Calculated properties

r2SCAN run on trigonal CdGeIrO₆ [P3̄1c, No. 163] finished: energy above hull (E_hull) = 41 meV per atom, crystal binding energy relative to isolated atoms = 4.44 eV/atom, mass per unit volume = 7.41 g/cm³, ΔHf (incl. SOC) = -1.214 eV/atom
r2SCAN+rVV10 run on CsTl2ZnBr5 [I4/mcm] finished: energy above hull (E_hull) = 0.0 meV per atom, crystal binding energy relative to isolated atoms = 2.89 eV/atom, mass per unit volume = 5.68 g/cm³, ΔHf (incl. SOC) = -1.225 eV/atom
r2SCAN+U run on monoclinic copper niobate (CuNb₂O₆) [C2/m, No. 12] finished: energy above hull (E_hull) = 48 meV per atom, mass per unit volume = 5.26 g/cm³; vs expt.: CuNb2O6 (phase not stated): density 5.6 g/cm³
r2SCAN+rVV10 run on monoclinic TlInGaBr₃ [P2₁/m, No. 11] finished: energy above hull (E_hull) = 78 meV per atom, crystal binding energy relative to isolated atoms = 2.80 eV/atom, mass per unit volume = 5.56 g/cm³, ΔHf (incl. SOC) = -0.687 eV/atom
r2SCAN+rVV10 run on orthorhombic Rb₂LiVS₄ [Fddd, No. 70] finished: energy above hull (E_hull) = 0.0 meV per atom, crystal binding energy relative to isolated atoms = 3.95 eV/atom, mass per unit volume = 2.73 g/cm³
r2SCAN run on Li4AlSbO6 [C2] finished: energy above hull (E_hull) = 0.0 meV per atom, crystal binding energy relative to isolated atoms = 4.81 eV/atom, mass per unit volume = 4.25 g/cm³, ΔHf (incl. SOC) = -2.344 eV/atom
r2SCAN+U run on tetragonal Mn(VO)₂(PO₄)₂·4H₂O [I4/m, No. 87] finished: energy above hull (E_hull) = 0.0 meV per atom, mass per unit volume = 2.82 g/cm³
r2SCAN+rVV10 run on triclinic C₁₁H₇ClO₃ [P1̄, No. 2] finished: energy above hull (E_hull) = 288 meV per atom, crystal binding energy relative to isolated atoms = 5.28 eV/atom, mass per unit volume = 1.68 g/cm³
r2SCAN run on tetragonal CuBO₂ [I4̄2d, No. 122] finished: energy above hull (E_hull) = 232 meV per atom, crystal binding energy relative to isolated atoms = 5.54 eV/atom, mass per unit volume = 5.51 g/cm³
r2SCAN+rVV10 run on TlTbCdCl6 [P-31c] (remark: 4f levels left out) finished: energy above hull (E_hull) = 44 meV per atom, mass per unit volume = 4.19 g/cm³, ΔHf (incl. SOC) = -1.915 eV/atom
r2SCAN run on V5S8 [C2/m] finished: energy above hull (E_hull) = 0.0 meV per atom, crystal binding energy relative to isolated atoms = 4.81 eV/atom, mass per unit volume = 3.76 g/cm³; vs expt.: density 3.9 g/cm³ (single crystal, F2/m setting, measured density)
r2SCAN+U run on cubic uranium dioxide finished: energy above hull (E_hull) = 14 meV per atom, mass per unit volume = 10.86 g/cm³; vs expt.: density 10980 kg/m³, or 10.98 g/cm³